{"compound": "ordered Ga0.2Al0.8Sb", "space_group": "#82", "method": "TASK", "calculated excess of the least direct gap over the band gap in TASK [eV]": 0.48}
{"compound": "TaHfLuN4", "space_group": "#36", "method": "TASK", "calculated excess of the least direct gap over the band gap in TASK [eV]": 0.35}